First-principles data

r²SCAN run on Ba3Si4P6 (P21/m), (10-1) surface, ending in half a plane of Ba over Si finished: surface formation energy = 0.59 J m-2
r²SCAN run on cubic RuSe2, (001) surface, 12.0-Å-thick slab finished: surface formation energy = 1.05 J m-2
r²SCAN run on BaSrPtGaO2 (P4/nmm), (001) surface finished: surface formation energy = 0.34 J m-2
r²SCAN+rVV10 run on Sn3As2Se6 (P-3), (0001) surface, ending in half a plane of Sn over As finished: surface formation energy = 0.28 J m-2